Calculated properties

1. Sn<sub>4</sub>(CO<sub>3</sub>)I<sub>6</sub>·H<sub>2</sub>O (P2<sub>1</sub>/m): r2SCAN+rVV10 cell volume (34 atoms) 845.2 Å³
2. corundum V<sub>2</sub>O<sub>3</sub>: DFT-PBEsol cell volume (hexagonal axes) 280.3 Å³, number of atoms in the cell 30, volume per atom 9.344 Å³
3. mercury zinc sulfide Hg<sub>2</sub>Zn<sub>3</sub>S<sub>5</sub> (Cm): Stillinger-Weber (force field) cell volume 436.2 Å³, number of atoms in the cell 20
4. TiVW<sub>2</sub> intermetallic (Cmmm): r2SCAN+rVV10 cell volume 121.1 Å³, number of atoms in the cell 8, volume per atom 15.13 Å³